Task: estimate the r2SCAN meta-GGA result for orthorhombic Co3IrPt4 intermetallic [Pmma, no. 51].
Answer: ΔHf -0.07 eV atom⁻¹

Task: estimate the DFT (PBEsol) result for orthorhombic Cs2PdF3Cl [Amm2, no. 38] (remark: doubtful).
Answer: direction-averaged hole mass mh (harmonic mean) 2.934 m_e

Q: What does r2SCAN meta-GGA give for monoclinic Ta4W3 intermetallic [Cm, no. 8]?
A: The stiffness coefficient c44 is 74.5 GPa, the stiffness coefficient c55 is 89.3 GPa, the stiffness coefficient c66 is 80.5 GPa, the stiffness coefficient c15 is 3.1 GPa, the stiffness coefficient c25 is -5.3 GPa and the stiffness coefficient c35 is 9.0 GPa.

Task: estimate the HSE06 + spin-orbit coupling result for conduction electrons in orthorhombic Na2ZnS2 (sodium zinc sulfide) [Ibam, no. 72].
Answer: Seebeck coefficient at 300 K and a carrier concentration of 1e+18 cm⁻³ -324 μV/K, Seebeck coefficient at 300 K and a carrier concentration of 1e+19 cm⁻³ -144 μV/K and Seebeck coefficient at 300 K and a carrier concentration of 1e+20 cm⁻³ -38 μV/K